When monoclinic AsCuKO4 (space group Cc) is calculated with DFT (r2SCAN), the largest atomic moment is 0.69 μB, the magnetisation is 0.11 T and the lead of parallel spins over the best other order is 1 meV per magnetic atom.

We ran r²SCAN+rVV10 on trigonal Cr2N3Sc (space group P-3m1) and found that its largest atomic moment is 2.31 μB, its magnetisation is 0.00 T and its lead of parallel spins over the best other order is -177.2 meV per magnetic atom.

We ran r²SCAN+U on Zn2FeRuO6 (space group R3) and found that its largest atomic moment is 3.89 μB, its magnetisation is 0.23 T and its lead of parallel spins over the best other order is -146 meV per magnetic atom.

We ran r²SCAN+U on KLaNiO3 (space group P4/mmm) (remark: the magnetic order is undecided) and found that its largest atomic moment is 1.20 μB, its magnetisation is 0.00 T, its size of the spin polarisation at Fermi level is 100 % and its lead of parallel spins over the best other order is -2 meV per magnetic atom.

We ran DFT (r2SCAN) on tetragonal Mn3Te4Zn (space group I-42m) and found that its largest atomic moment is 4.40 μB.

When MoBAs2O9 (space group P4cc) is calculated with r²SCAN+U (remark: the magnetic order is undecided), the largest atomic moment is 0.43 μB, the magnetisation is 0.00 T and the lead of parallel spins over the best other order is 0.0 meV per magnetic atom.

When monoclinic Ni3P4V5 (space group Pm) is calculated with DFT (r2SCAN), the largest atomic moment is 0.95 μB, the magnetisation is 0.00 T, the size of the spin polarisation at Fermi level is 0.0 % and the lead of parallel spins over the best other order is -5 meV per magnetic atom.

When LiV3O4 (space group C2/m) is calculated with r²SCAN+U, the largest atomic moment is 1.97 μB, the magnetisation is 0.00 T and the lead of parallel spins over the best other order is -248 meV per magnetic atom.

When triclinic Li3Mn2O12Sb3 (space group P1) is calculated with r²SCAN+U (remark: the magnetic order is undecided), the largest atomic moment is 4.17 μB, the magnetisation is 0.11 T and the lead of parallel spins over the best other order is -11 meV per magnetic atom.

When rhombohedral Ca4CoO5 (space group R-3m) is calculated with r²SCAN+U+rVV10, the largest atomic moment is 2.64 μB, the magnetisation is 0.00 T and the lead of parallel spins over the best other order is -23 meV per magnetic atom.

We ran DFT (r2SCAN) on tetragonal Mn2P2Ru (space group P-4m2) and found that its largest atomic moment is 2.86 μB, its magnetisation is 1.03 T, its size of the spin polarisation at Fermi level is 68 % and its lead of parallel spins over the best other order is 42.4 meV per magnetic atom.

When monoclinic F12Fe3Ni2 (space group C2/m) is calculated with r²SCAN+U (remark: the magnetic order is undecided), the largest atomic moment is 4.00 μB, the magnetisation is 0.57 T and the lead of parallel spins over the best other order is -35.6 meV per magnetic atom.

We ran hybrid DFT (HSE06) on orthorhombic Cl3CrRb (space group Cmcm) and found that its largest atomic moment is 3.44 μB, its magnetisation is 0.00 T and its lead of parallel spins over the best other order is -53 meV per magnetic atom.

When GdAu2Al (space group Fm-3m) is calculated with DFT (r2SCAN), the largest atomic moment is 7.07 μB, the magnetisation is 0.00 T, the size of the spin polarisation at Fermi level is 0.0 % and the lead of parallel spins over the best other order is -3 meV per magnetic atom.

We ran DFT (r2SCAN) on rhombohedral CaMo6S6Se2 (space group R-3) (remark: the magnetic order is undecided) and found that its largest atomic moment is 0.12 μB, its magnetisation is 0.05 T, its size of the spin polarisation at Fermi level is 15 % and its lead of parallel spins over the best other order is 1 meV per magnetic atom.

When monoclinic Bi2FeO14Os3 (space group C2/m) is calculated with DFT (r2SCAN), the largest atomic moment is 3.62 μB, the magnetisation is 0.09 T, the size of the spin polarisation at Fermi level is 31 % and the lead of parallel spins over the best other order is 22 meV per magnetic atom.

When rhombohedral F6FeLi3 (space group R3) is calculated with hybrid DFT (HSE06), the largest atomic moment is 4.10 μB, the magnetisation is 0.00 T and the lead of parallel spins over the best other order is 0.0 meV per magnetic atom.

When tetragonal CrO2Sr (space group I-42d) is calculated with DFT (r2SCAN), the largest atomic moment is 2.88 μB, the magnetisation is 0.00 T and the lead of parallel spins over the best other order is -42 meV per magnetic atom.

When 2H-TaTe2 is calculated with DFT (r2SCAN), the largest atomic moment is 0.49 μB, the magnetisation is 0.00 T and the lead of parallel spins over the best other order is -12.4 meV per magnetic atom.

When orthorhombic B4Cr3Mn (space group Pmm2) is calculated with DFT (PBE), the largest atomic moment is 1.56 μB, the magnetisation is 0.00 T, the size of the spin polarisation at Fermi level is 0.0 % and the lead of parallel spins over the best other order is -4 meV per magnetic atom.

We ran DFT (r2SCAN) on tetragonal As4Fe4Na (space group P4mm) and found that its largest atomic moment is 2.87 μB, its magnetisation is 0.00 T, its size of the spin polarisation at Fermi level is 0.0 % and its lead of parallel spins over the best other order is -175 meV per magnetic atom.

We ran DFT (PBE) on hexagonal Be3Mn2Si (space group P63/mmc) and found that its largest atomic moment is 1.81 μB, its magnetisation is 0.72 T, its size of the spin polarisation at Fermi level is 32 % and its lead of parallel spins over the best other order is 44 meV per magnetic atom.

We ran DFT (r2SCAN) on tetragonal Cu2F7Rb (space group P4/nbm) and found that its largest atomic moment is 1.10 μB, its magnetisation is 0.00 T and its lead of parallel spins over the best other order is -262 meV per magnetic atom.

When hexagonal BaF6V2 (space group P63/mmc) is calculated with r²SCAN+U, the largest atomic moment is 2.19 μB, the magnetisation is 0.00 T and the lead of parallel spins over the best other order is -67.8 meV per magnetic atom.

When tetragonal Mg4MnO5 (space group I4/m) is calculated with r²SCAN+U, the largest atomic moment is 4.17 μB, the magnetisation is 0.00 T and the lead of parallel spins over the best other order is -23 meV per magnetic atom.

When LiMnP2O7 (space group C2) is calculated with r²SCAN+U, the largest atomic moment is 3.33 μB, the magnetisation is 0.00 T and the lead of parallel spins over the best other order is -1 meV per magnetic atom.

When Mn3CoGe (space group P213) is calculated with DFT (r2SCAN), the largest atomic moment is 3.63 μB, the magnetisation is 0.00 T, the size of the spin polarisation at Fermi level is 0.0 % and the lead of parallel spins over the best other order is -6 meV per magnetic atom.

We ran DFT (r2SCAN) on tetragonal CeMg (space group P4/mmm) and found that its largest atomic moment is 1.22 μB and its size of the spin polarisation at Fermi level is 0.0 %. In the lab, CeMg (CsCl type, Pm-3m) shows an ordered moment of 1.85 μB (for Ce, 4.2 K).

When hexagonal Cl3Zr (space group P63/mcm) is calculated with DFT (PBE), the largest atomic moment is 0.07 μB, the magnetisation is 0.01 T, the size of the spin polarisation at Fermi level is 18 % and the lead of parallel spins over the best other order is 2 meV per magnetic atom.

When tetragonal CrO2 (space group I4/m) is calculated with DFT (r2SCAN), the largest atomic moment is 1.80 μB, the magnetisation is 0.67 T, the size of the spin polarisation at Fermi level is 100 % and the lead of parallel spins over the best other order is 53 meV per magnetic atom. In the lab, CrO2 (P42/mnm) shows a saturation magnetisation of 0.647 T (298 K).

When OsN2F3 (space group C2/c) is calculated with DFT (r2SCAN), the largest atomic moment is 0.49 μB, the magnetisation is 0.00 T and the lead of parallel spins over the best other order is -11.5 meV per magnetic atom.

We ran DFT (r2SCAN) on tetragonal B2FeMn4P (space group I4/mcm) and found that its largest atomic moment is 2.45 μB, its magnetisation is 1.69 T, its size of the spin polarisation at Fermi level is 39 % and its lead of parallel spins over the best other order is 34 meV per magnetic atom.